DFT results

hexagonal Sc7P3 (No. 186) was studied in r2SCAN, where its density equals 3.42 g/cm³, its energy above competing phases equals 9 meV/atom, its cohesive energy equals 4.90 eV/atom and its states at Fermi level equals 0.56 per eV per atom.
orthorhombic Cs2BiH (No. 62) was studied in r2SCAN, where its energy of formation equals -0.40 eV/atom.
Within PET-OMAD-S (machine-learned potential), Mg4AgPd3Sb4 (P-43m) is found to have a shear modulus (Hill average) of 27.40 GPa, a Young's modulus (Hill average) of 73.57 GPa, a highest zone-centre vibration of the computed cell of 227.3 cm⁻¹, an energy of mixing from MgPdSb and MgAgSb in the F-43m structure of -3.667 meV/atom, a Poisson's ratio (Hill average) of 0.342 and a longitudinal speed of sound in a polycrystal of 4.140 km/s.
Within LDA, tetragonal AlBN2 (No. 115) ((001)-plane biaxial strain: +3%) is found to have a volume of 8.2 Å³/atom.
Within r²SCAN, averaged at 300 K, trigonal KLiZnS2 (No. 156) is found to have a mean hole mass of 1.61 mₑ.
HgGaO2 (P63/mmc) was studied in PET-MAD-S 1.6 (machine-learned potential), where its bulk modulus equals 132 GPa.
tetragonal LiPdH (No. 109) was studied in PBEsol, where its energy of formation equals -0.40 eV/atom.
Within r²SCAN+D4, triclinic BiAsI5Cl (No. 2) is found to have an energy of formation of -0.45 eV/atom.
trigonal Ir3Te5Se (No. 157) was studied in r²SCAN with the coupling to phonons, where its Sommerfeld coefficient γ in r2SCAN equals 27.39 mJ/(mol K²).
Within HSEsol, monoclinic Rb2CuSb (No. 12) is found to have a theoretical least direct gap of 1.46 eV, a theoretical band gap with spin-orbit coupling of 1.42 eV, a density of 4.06 g/cm³ and an energy above competing phases of 52 meV/atom.
C at the N position (site 5 of 8) in monoclinic Si5GeN8 (No. 6) (1 of 16 replaced) was studied in PBEsol, where its net spin moment of the cell equals 0.999 μB and its largest spin moment on one atom equals 0.341 μB.
Sc(SCN)S (P21/m) was studied in r²SCAN+rVV10, where its energy of formation equals -0.94 eV/atom.
Within r2SCAN, rhombohedral CsAl2F6 (No. 166) is found to have a density of 3.66 g/cm³, an energy above competing phases of 158 meV/atom and a cohesive energy of 4.88 eV/atom.
orthorhombic LiCuS (No. 63) was studied in r²SCAN+rVV10 (remark: without LO-TO splitting), where its top optical phonon equals 398 cm-1.
Within r2SCAN, monoclinic Na2Sn(C2O4)2 (No. 15) is found to have a density of 3.01 g/cm³, an energy above competing phases of 83 meV/atom and a cohesive energy of 5.36 eV/atom.
CrB-type yttrium monosilicide was studied in PBEsol, where its lowest plasma frequency of any direction equals 2.12 eV, its highest plasma frequency of any direction equals 5.44 eV, its root-mean-square Fermi velocity equals 4.64 10⁵ m/s, its resistivity times mean free path equals 17.0 10⁻¹⁶ Ω m², its resistivity times mean free path, along the best axis equals 8.0 10⁻¹⁶ Ω m² and its resistivity times mean free path, along the worst axis equals 52.6 10⁻¹⁶ Ω m².